First-principles data

[r²SCAN] Cu10NiTe8Zn [P-4]: volume of the unit cell (20 atoms) = 411.2 Å³